Simulation summary

crystal & space group & method & volume of the conventional unit cell [Å³] & number of atoms in the cell \\
\hline
Hf2Zr2C3 & P-1 & MACE-MPA-0 (machine-learned potential) & 102.0 & 7 \\